Simulation summary

AlGa<sub>3</sub>N<sub>3</sub>P (space group R3m, rhombohedral), (0001) plane strained biaxially by -1.5%, remaining dimensions unchanged / r2SCAN meta-GGA / computed energy band gap: 0.40 eV
Mg5Pt2Bi2 (space group Cmce) / r2SCAN meta-GGA / Im ε<sub>inter</sub> at ħω = 0.5 eV: 72 / Im ε<sub>inter</sub> at ħω = 0.75 eV: 70 / Im ε<sub>inter</sub> at ħω = 1 eV: 50 / Im ε<sub>inter</sub> at ħω = 1.25 eV: 47 / Im ε<sub>inter</sub> at ħω = 1.5 eV: 34 / Im ε<sub>inter</sub> at ħω = 2 eV: 26
rhombohedral AlLaO<sub>3</sub> / optB88-vdW / formation enthalpy: -3.64 eV/atom; vs experimental value: formation enthalpy -1801.6 kJ/mol (perovskite, 298 K)
titanium manganese antimonide TiMnSb (space group Pnma, orthorhombic) / r2SCAN meta-GGA / Ti spin moment magnitude (with SOC): 1.19 μB / Mn spin moment magnitude (with SOC): 3.46 μB / total spin moment M<sub>spin</sub> with spin–orbit coupling (SOC): 2.02 μB per formula unit
intermetallic Sc<sub>3</sub>Ru<sub>2</sub>Al (space group P4/mmm, tetragonal) / r2SCAN meta-GGA / shear modulus: 60.0 GPa / E: 154 GPa / Poisson ratio: 0.28 / mass density: 5.79 g/cm^3 / hydrostatic bulk modulus: 118 GPa / A^U: 0.12
calcium silver phosphide CaAgP (space group P-62m, hexagonal), Sr incorporated on the Ag sublattice (Sr<sub>Ag</sub>), Δμ at the growth limit of lowest defect ΔH<sub>f</sub> / r2SCAN with HSE06 band edges / energy of formation for net charge +1 with the electron chemical potential at the VBM: 1.85 eV / energy of formation for net charge 0 with the electron chemical potential at the VBM: 1.99 eV
diamond-cubic Ge (space group Fd-3m), at 300 K / r2SCAN meta-GGA / cubic force at classical thermal amplitudes (% of harmonic): 15 / Γ<sub>4ph</sub> as a percentage of Γ<sub>total</sub> for heat-carrying phonons: 9 / percent of lattice heat conduction due to interband phonon tunneling: 0.00
intermetallic LaCu<sub>4</sub>Zn (space group F-43m, cubic) / r2SCAN meta-GGA / ε<sub>1</sub> at 633 nm: -3.1 / imaginary part of the dielectric function at 633 nm: 28
zirconium iridium platinum silicide Zr<sub>2</sub>Ir<sub>3</sub>PtSi<sub>4</sub> (space group P-4m2, tetragonal), neutral Zr self-interstitial (Zr<sub>i</sub>), 30 atoms per supercell / HISS / density of states within about 0.4 eV of the Fermi energy: 0.230 states/eV per atom
Nb<sub>3</sub>AsSe<sub>3</sub> (space group P6<sub>3</sub>/m, hexagonal) / r2SCAN meta-GGA / reflectivity for light of wavelength 450 nm: 39 % / reflectivity for light of wavelength 550 nm: 40 % / reflectivity for light of wavelength 633 nm: 43 % / reflectivity for light of wavelength 650 nm: 45 %
manganese gallium oxide Mn<sub>3</sub>Ga<sub>2</sub>O<sub>8</sub> (space group C2/m, monoclinic) / r2SCAN+U / atomic volume: 10.9 Å³ per atom
copper cobalt platinum sulfide CuCoPtS<sub>4</sub> (space group Imma, orthorhombic), conduction-band electrons / r2SCAN + spin-orbit coupling (remark: The undoped crystal's own electrons and holes change the coefficient by 10 μV/K or more up to 10¹⁸ per cm³ at 600 K and up to 10¹⁹ at 900 K, and the second set's often at heavier doping and lower temperature too. Those values hang on the gap, and on giving electrons and holes the same relaxation time. r2SCAN usually makes a gap too narrow. HSE06 gives these bands a gap of 1.16 eV) / maximum power factor divided by relaxation time at 300 K: 26 ×10¹⁰ W/(m K² s) / maximum power factor divided by relaxation time at 600 K: 74 ×10¹⁰ W/(m K² s) / maximum power factor divided by relaxation time at 900 K: 110 ×10¹⁰ W/(m K² s)
Ga<sub>2</sub>In<sub>2</sub>PSb<sub>3</sub> (space group Amm2, orthorhombic) / DFT-LDA / computed energy band gap: 0.00 eV
ZnTiN2 (space group Pna21), at 300 K / r2SCAN meta-GGA / wavenumber below which modes carry 50% of the heat in a polycrystal with 100 nm grains: 91 1/cm / wavenumber below which modes carry 90% of the heat in a polycrystal with 100 nm grains: 198 1/cm
ScNiRhAu (space group Pmmm) / r2SCAN meta-GGA / Im ε<sub>inter</sub> at ħω = 3 eV: 21 / Im ε<sub>inter</sub> at ħω = 5 eV: 6.6
calcium platinum tin oxide Ca<sub>2</sub>PtSnO<sub>6</sub> (space group P2<sub>1</sub>/c, monoclinic), vanadium incorporated on the Sn sublattice / HSE06 hybrid DFT / (0/+) charge transition level above the VBM: 0.78 eV / (0/+) charge transition level below the CBM: 1.98 eV / (−/0) charge transition level above the VBM: 1.87 eV / (−/0) charge transition level below the CBM: 0.89 eV
Ce<sub>3</sub>B<sub>2</sub>O<sub>6</sub>Cl<sub>3</sub> (space group P6<sub>3</sub>/m, hexagonal) / r2SCAN+U / highest phonon frequency ω<sub>max</sub>: 1352 1/cm / ω<sub>LO</sub>,max at Γ: 1328 1/cm / phonon band center: 388 1/cm / Debye temperature Θ<sub>D</sub> based on the mean phonon frequency ⟨ω⟩: 745 K / width of the widest forbidden frequency range between phonon bands: 270 1/cm / ZPE: 72.2 meV/atom
manganese palladium oxide MnPdO<sub>4</sub> (space group P2<sub>1</sub>/c, monoclinic) / r2SCAN+U / hydrostatic pressure coefficient of the energy gap: 22.2 meV/GPa / computed change in band gap per unit volumetric strain: -4.80 eV / computed rate of change of the minimum vertical gap with the natural logarithm of volume: -4.87 eV / log-log slope of magnetic moment versus volume: 0.56 / hydrostatic bulk modulus: 216 GPa
intermetallic Nb<sub>2</sub>NiRuSn<sub>2</sub> (space group I-42d, tetragonal) / r2SCAN meta-GGA / static relative permittivity: 35.4
intermetallic Ba<sub>3</sub>Sr<sub>3</sub>AuZn<sub>2</sub> (space group Imm2, orthorhombic) / r2SCAN meta-GGA / energy above the hull (EAH): 84 meV/atom / cohesive energy E<sub>c</sub>: 2.20 eV/atom / mass density: 4.67 g/cm^3 / ΔH<sub>f</sub> (incl. SOC): -0.216 eV/atom
K6Na3GaSb4 (space group P63/mmc), Eu on Na's site, in the growth that favours it most / r2SCAN+rVV10 with HSE06 band edges / energy of formation for net charge +1 with the electron chemical potential at the VBM: -0.36 eV / energy of formation for net charge 0 with the electron chemical potential at the VBM: 0.91 eV / energy of formation for net charge -1 with the electron chemical potential at the VBM: 2.53 eV / energy of formation for net charge -2 with the electron chemical potential at the VBM: 4.09 eV / energy of formation for net charge -3 with the electron chemical potential at the VBM: 5.74 eV / energy of formation for net charge -4 with the electron chemical potential at the VBM: 6.92 eV
Ru4PrP12 (space group Im-3, no. 204) / r2SCAN meta-GGA / Im ε<sub>inter</sub> at ħω = 3 eV: 13 / Im ε<sub>inter</sub> at ħω = 5 eV: 17
Bi<sub>2</sub>GeO<sub>5</sub> (space group Cmc2<sub>1</sub>, orthorhombic) / DFT (PBEsol) / electron effective mass m*: 0.46 m_e
intermetallic Pd<sub>4</sub>Pt<sub>3</sub>Au (space group C2/m, monoclinic) / r2SCAN meta-GGA / product of resistivity and electron mean free path along the least favourable axis: 9.62 ×10⁻¹⁶ Ω m² / spin polarization of the current: 25 %
Rb<sub>2</sub>TeBr<sub>4</sub> (space group I4/mmm, tetragonal), constrained to the Rb<sub>2</sub>SeBr<sub>4</sub> lattice / optB88-vdW / lowest zone-center optical phonon frequency (negative if imaginary): 18.76 1/cm
intermetallic ScTiCoRh (space group P4mm, tetragonal) / r2SCAN meta-GGA / perceptual lightness L*: 74 / color coordinate a*: 1 / CIELAB b*: -2 / chroma C*: 3
La2GaP (space group Cmcm) / r2SCAN+rVV10 / elastic modulus c<sub>44</sub>: 25.7 GPa / elastic modulus c<sub>55</sub>: 62.0 GPa / elastic modulus c<sub>66</sub>: 27.4 GPa
intermetallic CaTaRh (space group P4/nmm, tetragonal) / r2SCAN meta-GGA / shear modulus: 35.2 GPa / E: 91.8 GPa / Poisson ratio: 0.30 / mass density: 7.70 g/cm^3 / hydrostatic bulk modulus: 70.4 GPa / A^U: 0.61
Ni6CrO8 (space group Fm-3m) / r2SCAN+U (remark: the magnetic order is undecided) / maximum local magnetic moment: 1.73 μB / J<sub>s</sub>: 0.16 T / min(E<sub>non</sub>-FM) − E<sub>FM</sub>: -82 meV per magnetic atom
SiC<sub>2</sub>N<sub>4</sub> (space group Pn-3m, cubic), +3.6% equibiaxial strain in (111) / G0W0+BSE / binding energy of the lowest Q = 0 exciton: 1.999 eV
Li2SiO3 (space group Cmc21) / r2SCAN meta-GGA / average on-site force constant of Li: 77 N/m / average on-site force constant of Si: 753 N/m / average on-site force constant of O: 319 N/m
C (space group R-3m, rhombohedral), shear strain of +3.6% between the [1-100] and [11-20] directions / rVV10 (remark: doubtful: the cell may not be fully relaxed) / strain energy E<sub>s</sub>: 15.58 meV/atom / shear stress σ<sub>s</sub>: 15.18 GPa